{"formula": "W15Co", "sg": "Pm-3m, no. 221", "xc": "DFT (PBE)", "remark": "another spin order may be lower", "magnetic moment per formula unit [μB]": 1.79}
{"formula": "Mn2Fe3Al4", "sg": "I4/mmm, no. 139", "xc": "r2SCAN meta-GGA", "magnetic moment per formula unit [μB]": 0.00}